Calculated properties

1. MgNi8 (I4/mmm): r²SCAN unit cell volume (Z = 2) 198.9 Å³, volume per atom 11.05 Å³